First-principles data

Ba$_{2}$Sr$_{2}$Bi$_{2}$O in I4/mmm by r²SCAN+rVV10 => unit-cell volume (14 atoms) 484.3 Å³
Cr$_{3}$MnAl$_{2}$ in P4mm by r²SCAN => unit cell volume 81.90 Å³, number of atoms in the cell 6
SeBr$_{3}$ in Cm by HSE06+D3 => conventional cell volume (16 atoms) 546.5 Å³
NbMoW$_{2}$ in Imm2 by OFR2 => conventional cell volume (16 atoms) 257.2 Å³
K2NiF4-type Ba$_{2}$SnO$_{4}$ by HSE => volume of the unit cell (14 atoms) 228.9 Å³, volume per atom 16.35 Å³
InBN$_{2}$ in P3m1 by optB88-vdW => cell volume V (Z = 1) 43.53 Å³, volume per atom 10.88 Å³
NaGdPd$_{2}$F$_{8}$ in I422 by r²SCAN => conventional cell volume 323.3 Å³, number of formula units Z 2, volume per atom 13.47 Å³
Ag$_{4}$CrSnO$_{6}$ in P6$_{3}$22 by PBE+U => unit cell volume 342.5 Å³, number of formula units Z 2
Cu2Zn3O5 in R3m by GGA-PBEsol => unit cell volume (hexagonal axes, 30 atoms) 346.0 Å³
Dy$_{8}$H in P$\bar{3}$m1 by r²SCAN => unit-cell volume (Z = 1) 255.6 Å³, volume per atom 28.40 Å³
MoOCl$_{2}$ in C2/m by revPBE+D3 => volume of the unit cell (Z = 4) 298.6 Å³, volume per atom 18.66 Å³
HfSbTe in Immm by r²SCAN => volume of the conventional unit cell 305.2 Å³, number of atoms in the cell 12
Ba$_{3}$Sr$_{3}$S$_{2}$Te$_{2}$Se$_{2}$ in P2/m by PBEsol+D3(BJ) => cell volume 391.4 Å³, number of atoms in the cell 12
KNaOsO$_{4}$ in I$\bar{4}$ by WC => volume of the unit cell (Z = 2) 271.0 Å³
Ga4Al3SbAs6 in R3m by HSE => unit cell volume (hexagonal axes, 42 atoms) 997.5 Å³
ordered Ta$_{0.5}$Nb$_{0.5}$F$_{4}$ in Cmmm by r²SCAN+D3(BJ) => unit-cell volume (20 atoms) 263.1 Å³